Within a switching path (energies and Berry phases in r²SCAN+U+rVV10), rhombohedral bismuth ferrite is found to have an intrinsic coercive electric field E_c of 10.9 MV/cm.